Computed values

compound  space group  experimental value  theory  result
CuBSeS  Cc, #9  -  HSE06  electronic permittivity 7.40; refractive index 2.72; birefringence 0.088; reflectance below the gap 0.214; electronic polarisability 10.0 Å³ per formula unit
Sr₃In₂O₅F₂  I4/mmm, #139  -  HSE06  electronic permittivity 3.15; refractive index 1.78; birefringence 0.079; reflectance below the gap 0.078; electronic polarisability 18.5 Å³ per formula unit
PbVO3Cl  Pnma  -  HSE06  electronic permittivity 4.89; refractive index 2.21; birefringence 0.226; reflectance below the gap 0.142; electronic polarisability 12.6 Å³ per formula unit
InV₃O₈  P1, #1  -  HSE06  electronic permittivity 4.96; refractive index 2.23; birefringence 0.186; reflectance below the gap 0.145; electronic polarisability 20.2 Å³ per formula unit
orthorhombic GeS₂  -  refractive index 2.3 (orthorhombic, single crystal, greatest principal value, yellow light)  r²SCAN and r²SCAN+rVV10  electronic permittivity 4.84; ionic permittivity 2.17; refractive index 2.20; birefringence 0.197; reflectance below the gap 0.141; electronic polarisability 10.2 Å³ per formula unit
Ti(IO₃)₄  P-1, #2  -  HSE06  electronic permittivity 4.17; refractive index 2.04; birefringence 0.219; reflectance below the gap 0.117; electronic polarisability 31.9 Å³ per formula unit
CsYZnSe₃  Cmcm, #63  -  r²SCAN and r²SCAN+rVV10  electronic permittivity 5.04; ionic permittivity 5.19; refractive index 2.24; birefringence 0.304; reflectance below the gap 0.147; electronic polarisability 24.3 Å³ per formula unit
YbBi₂O₄Br  P4/mmm, #123  -  r²SCAN and PBEsol+U  electronic permittivity 6.09; ionic permittivity 16.2; refractive index 2.47; birefringence 0.156; reflectance below the gap 0.179; electronic polarisability 20.6 Å³ per formula unit